Calculated properties

Q: What does DFT-r2SCAN give for tetragonal IrMgO6Ta (P4_2nm)?
A: The in-plane (ab) electron effective mass is 4.0 m0.

Task: estimate the r2SCAN+rVV10 result for orthorhombic AgCl4Cs2Rb (Cmcm).
Answer: conduction-band effective mass along a 0.41 m0, conduction-band effective mass along c 0.66 m0 and electron effective mass along b 0.68 m0

Q: What does DFT-r2SCAN give for monoclinic Cr2KLaO8 (P2_1/c)?
A: The conduction-band effective mass along c is 6.0 m0 and the electron effective mass along b is 10 m0.

Task: estimate the DFT-r2SCAN result for tetragonal LaO4ScSr (I4mm).
Answer: in-plane (ab) electron effective mass 0.69 m0 and conduction-band effective mass along c 1.0 m0

Task: estimate the DFT-r2SCAN result for rhombohedral H2HfPo (R3m).
Answer: in-plane (ab) electron effective mass 0.32 m0 and conduction-band effective mass along c 0.31 m0

Task: estimate the r2SCAN+rVV10 result for trigonal MgSnTe2 (P3m1).
Answer: in-plane (ab) electron effective mass 0.27 m0 and conduction-band effective mass along c 3.5 m0

Task: estimate the DFT-r2SCAN result for rhombohedral AgCoS2 (R-3m).
Answer: in-plane (ab) electron effective mass 0.49 m0 and conduction-band effective mass along c 0.39 m0

Q: What does r2SCAN+rVV10 give for C4H11NO6P2 (P-1)?
A: The electron mass in a direction 25° away from the perpendicular to the b–c plane is 0.70 m0, the electron effective mass at 20° from [111] is 0.99 m0 and the electron effective mass at 12° from [1−11] is 1.2 m0.

Q: What does r2SCAN+rVV10 give for monoclinic Br2ClLu (C2/m)?
A: The effective mass m_n* for electrons 12° away from the a axis is 0.93 m0, the electron effective mass along b is 1.2 m0 and the electron effective mass at 12° from c* is 1.7 m0.

Q: What does DFT-r2SCAN give for monoclinic Ca2F7Sc (P2_1/c)?
A: The effective mass m_n* for electrons 9° away from the a axis is 44 m0.

Task: estimate the r2SCAN+rVV10 result for C17H16O3S (P-1).
Answer: effective mass m_n* for electrons 20° away from the a axis 3.0 m0, electron effective mass at 20° from the normal to the ac plane 14 m0 and conduction-band effective mass at 9° from the c axis 32 m0

Q: What does DFT-r2SCAN give for AgZnAsO4 (I-4)?
A: The in-plane (ab) electron effective mass is 0.36 m0 and the conduction-band effective mass along c is 0.38 m0.

Q: What does DFT-r2SCAN give for triclinic K8(H6TeO6)(P8O24)·2H2O (P-1)?
A: The effective mass m_n* for electrons 2° away from the a axis is 1.9 m0, the electron effective mass at 14° from the normal to the ac plane is 4.0 m0 and the electron effective mass at 8° from c* is 5.8 m0.

Q: What does r2SCAN+rVV10 give for orthorhombic AlGaInSb3 (Imm2)?
A: The conduction-band effective mass along a is 0.061 m0, the electron effective mass along b is 0.062 m0 and the conduction-band effective mass along c is 0.082 m0.

Q: What does r2SCAN+rVV10 give for triclinic C15H11BrO (P-1)?
A: The conduction-band effective mass at 11° to the b direction is 2.2 m0, the electron effective mass at 29° from [101] is 11 m0 and the electron effective mass at 18° from [11−1] is 21 m0.

Q: What does DFT-r2SCAN give for monoclinic AgAs3Cu4O12 (C2/c)?
A: The electron mass in a direction 7° away from the perpendicular to the b–c plane is 5.2 m0.